Calculated properties

When YSc2Al2N5 [C2/m] is calculated with SevenNet-0 (machine-learned potential), the volume of the unit cell is 442.6 Å³ and the number of atoms in the cell is 40.